Ba2CuPaS5 (Cmc21) by r2SCAN + SOC → SOC-corrected r2SCAN band gap 0.46 eV